First-principles data

| Crystal | Functional | Remark | Electronic dielectric constant | Static dielectric constant ε0 |
|---|---|---|---|---|
| amorphous LaScO3 | r2SCAN+rVV10 | a learned potential made the glass | 4.34 | 24.9 |
| amorphous In0.59Ga0.3Ge0.11O1.55 | r2SCAN+rVV10 | a learned potential made the glass | 4.05 | 13.8 |
| amorphous Zr0.42Hf0.25Ti0.25Ta0.08O2.04 | r2SCAN+rVV10 | a learned potential made the glass | 4.68 | 21.6 |
| amorphous O-Zr-Si (16.7 at.% Zr and 16.7 at.% Si, balance O) | r2SCAN+rVV10 | a learned potential made the glass | 3.31 | 11.7 |